First-principles data

1. CrSnGeO6 (space group No. 102): r2SCAN+U and HSE06 (remark: signs depend on the cell's orientation) piezoelectric modulus d15 -38.3 pC/N, piezoelectric modulus d31 -0.1 pC/N, piezoelectric modulus d33 0.3 pC/N